Computed values

[r²SCAN] Mn2Fe3Al4 (space group I4/mmm): unit cell volume (Z = 2) = 232.7 Å³, volume per atom = 12.93 Å³
[PBE+D3] ordered Mg0.5Zn0.5O (space group Cmmm): unit cell volume = 205.3 Å³, number of atoms in the cell = 16, volume per atom = 12.83 Å³